Computed values

CdVO3Cl (Pnma) | r²SCAN | average electron effective mass 8.40 m_e